KRhSe2 (space group R3m)
functional: GGA-PBEsol
unit cell volume (hexagonal axes, 12 atoms): 269.1 Å³

InGaSbAs (space group R3m, #160)
functional: r²SCAN
unit cell volume (hexagonal axes): 347.1 Å³
number of atoms in the cell: 12

CsBeF3 (space group P2_12_12_1, #19)
functional: GGA-PBEsol
unit cell volume: 369.9 Å³
number of atoms in the cell: 20

Sc6In2CN (space group Fm-3m, #225)
functional: r²SCAN
unit cell volume: 728.0 Å³
number of formula units Z: 4

HfTa2C2 (space group P6_3mc, #186)
functional: r²SCAN
unit cell volume (Z = 2): 133.3 Å³

LaN2 (space group Fm-3m)
functional: PET-OMat-S (machine-learned potential)
unit cell volume (Z = 4): 204.9 Å³

Ti2Cr2C3 (space group C2/m, #12)
functional: r²SCAN
unit cell volume: 147.0 Å³
number of formula units Z: 2

MgCd2Te3 (space group P-3m1, #164)
functional: WC
unit cell volume: 159.7 Å³
number of formula units Z: 1

TiTaZrAl5 (space group P4/mmm, #123)
functional: r²SCAN
unit cell volume (8 atoms): 133.8 Å³
volume per atom: 16.73 Å³

ZnIn2S2Se2 (space group P1, #1)
functional: PBEsol+D3
unit cell volume: 167.1 Å³
number of atoms in the cell: 7

BaPtTe (space group P6_3/mmc, #194)
functional: GGA-PBEsol
unit cell volume: 169.7 Å³
number of formula units Z: 2
volume per atom: 28.28 Å³

Ti3Zr (space group Cmmm)
functional: r²SCAN
unit cell volume: 151.0 Å³
number of atoms in the cell: 8
volume per atom: 18.88 Å³

TiPdGe (space group P-62m, #189)
functional: CHGNet 0.3.0 (machine-learned potential)
unit cell volume (9 atoms): 143.0 Å³
volume per atom: 15.88 Å³

Hf3ZrO8 (space group P-42m, #111)
functional: SevenNet-0 (machine-learned potential)
unit cell volume: 136.6 Å³
number of formula units Z: 1

SnSi3O8 (space group Cmmm, #65)
functional: SevenNet-0 (machine-learned potential)
unit cell volume: 218.2 Å³
number of formula units Z: 2

KWN2F (space group P4/mmm, #123)
functional: GGA-PBEsol
unit cell volume: 64.79 Å³
number of atoms in the cell: 5
volume per atom: 12.96 Å³

Ga6AlP3As4 (space group R3m, #160)
functional: SevenNet-l3i5 (machine-learned potential)
unit cell volume (hexagonal axes): 942.0 Å³
number of atoms in the cell: 42

Y7Zn (space group P4/mmm, #123)
functional: r²SCAN
unit cell volume (Z = 1): 246.2 Å³
volume per atom: 30.78 Å³

Ba2CdSeO6 (space group Fm-3m, #225)
functional: PBEsol+D3(BJ)
unit cell volume: 530.7 Å³
number of atoms in the cell: 40

barium zinc fluoride (space group P2_1/c, #14)
functional: r²SCAN
unit cell volume (48 atoms): 707.0 Å³

BaSr (space group Fd-3m, #227)
functional: r²SCAN
unit cell volume: 961.9 Å³
number of formula units Z: 8

SnCO4 (space group C2/m, #12)
functional: MACE-MPA-0 (machine-learned potential)
unit cell volume: 338.5 Å³
number of atoms in the cell: 24

Ta2Nb3Mo (space group Cmmm, #65)
functional: r²SCAN
unit cell volume (Z = 4): 421.9 Å³

ordered Mg0.5Hg0.5Se (space group P-4m2, #115)
functional: PBEsol+D3
remark: doubtful: it relaxed to a cell whose proportions differ from the given one's by over 8%
unit cell volume (4 atoms): 104.8 Å³